CsRbCuP in P21/m
functional: r2SCAN+rVV10
cell volume (8 atoms): 240.8 Å³

V7Cr in I4/mmm, No. 139
functional: PET-MAD-S 1.6 (machine-learned potential)
cell volume: 210.1 Å³
number of formula units Z: 2